Sr<sub>5</sub>Bi<sub>2</sub>O<sub>2</sub> (space group P4/mmm, #123) | HSE06 | calculated lowest direct bandgap: 1.19 eV | calculated E<sub>gap</sub> with SO coupling: 0.63 eV | density ρ: 5.67 g/cm3 | energy relative to competing phases: 53 meV/atom
ilmenite-type LiAsO3 (space group R-3) | HSE06 | calculated lowest direct bandgap: 6.12 eV